When Pt(111) in contact with layered boron nitride-type BN(0001) is calculated with r2SCAN+rVV10 (remark: this method failed its lab check), the reversible work per unit area to separate the interface into two free surfaces is 0.58 J/m2, the metal–substrate work of adhesion Wa (not exceeding 2σ_metal) is 0.58 J/m2 and the contact angle θ is 137 deg.
We ran r2SCAN+rVV10 on Pnma P2O5(100) on F-43m InAs(110) and found that its work per unit area to separate the interface into two free surfaces is 0.11 J/m2, its shortest film–substrate distance is 2.77 Å and its interfacial dipole is -0.14 eV.
We ran r2SCAN+rVV10 on the tetragonal TiAl3(101)/rhombohedral GeTe(11-20) interface (remark: this method failed a lab check: work of separation) and found that its work per unit area to separate the interface into two free surfaces is 2.11 J/m2.
When the B2 HoRh(100)/cubic HfN(100) interface, fit 2 is calculated with r2SCAN+rVV10, the work per unit area to separate the interface into two free surfaces is 3.34 J/m2, the shortest film–substrate distance is 2.15 Å and the work function difference (HoRh minus HfN) is 1.93 eV.
When the TaN(10-10) (P-6m2)/monoclinic Ir4Si5(001) interface is calculated with r2SCAN+rVV10, the work per unit area to separate the interface into two free surfaces is 2.44 J/m2, the shortest film–substrate distance is 1.76 Å and the work function difference (TaN minus Ir4Si5) is 1.09 eV.
We ran r2SCAN+rVV10 on the tetragonal HfO2(001)/cubic BaS(100) interface and found that its work per unit area to separate the interface into two free surfaces is 0.839 J/m2, its shortest film–substrate distance is 2.42 Å and its interfacial dipole is 1.77 eV.
We ran r2SCAN+rVV10 on the TiO2(112) (I4_1/amd)/M'-GdTaO4(001) interface, fit 2 and found that its work per unit area to separate the interface into two free surfaces is 2.02 J/m2, its shortest film–substrate distance is 1.97 Å and its interfacial dipole is 0.606 eV.
We ran r2SCAN+rVV10 on the tetragonal SrHBr(001)/orthorhombic Rb2S5(001) interface and found that its work per unit area to separate the interface into two free surfaces is 0.212 J/m2, its shortest film–substrate distance is 3.18 Å and its interfacial dipole is 0.519 eV.
We ran r2SCAN+rVV10 on the hexagonal Zr(10-10)/NaCl-type LaBi(100) interface and found that its work per unit area to separate the interface into two free surfaces is 1.94 J/m2, its shortest film–substrate distance is 3.08 Å and its work function difference (Zr minus LaBi) is -0.03 eV.
When the columbite CaNb2O6(010)/monoclinic InNbO4(110) interface is calculated with r2SCAN+rVV10, the work per unit area to separate the interface into two free surfaces is 1.25 J/m2, the shortest film–substrate distance is 1.97 Å and the interfacial dipole is -0.26 eV.
We ran r2SCAN+rVV10 on the orthorhombic ScGe(010)/perovskite CaSnO3(001) interface (remark: this method failed a lab check: work of separation) and found that its work per unit area to separate the interface into two free surfaces is 2.53 J/m2.
When the hexagonal Sr(0001)/rhombohedral GeSb2Te4(0001) interface is calculated with r2SCAN+rVV10 (remark: this method failed a lab check: work of separation), the work per unit area to separate the interface into two free surfaces is 1.35 J/m2.
When the orthorhombic CaAg(010)/hexagonal Ru(0001) interface is calculated with r2SCAN+rVV10, the work per unit area to separate the interface into two free surfaces is 2.49 J/m2, the shortest film–substrate distance is 2.82 Å and the work function difference (CaAg minus Ru) is -2.41 eV.
When the rhombohedral Ga2O3(01-12)/trigonal BaSb2O6(10-11) interface is calculated with r2SCAN+rVV10, the work per unit area to separate the interface into two free surfaces is 1.52 J/m2, the shortest film–substrate distance is 1.87 Å and the interfacial dipole is -0.102 eV.
When the chalcopyrite AgGaTe2(101)/tetragonal BaTe2(100) interface is calculated with r2SCAN+rVV10, the work per unit area to separate the interface into two free surfaces is 0.51 J/m2, the shortest film–substrate distance is 2.74 Å and the interfacial dipole is 0.42 eV.
We ran r2SCAN+rVV10 on the γ-Bi2MoO6(100)/tetragonal BaTiO3(110) interface and found that its work per unit area to separate the interface into two free surfaces is 1.90 J/m2, its shortest film–substrate distance is 1.82 Å and its interfacial dipole is 0.589 eV.